Simulation summary

B19 CdMg
functional: DFT (r2SCAN)
300 K resistivity of 8-nm-wide square nanowires calculated with the r²SCAN functional: 14.6 μΩ cm

Ga3LaPd2 (space group P6/mmm, #191)
functional: PBEsol with the coupling to phonons
γ: 8.60 mJ/(mol K²)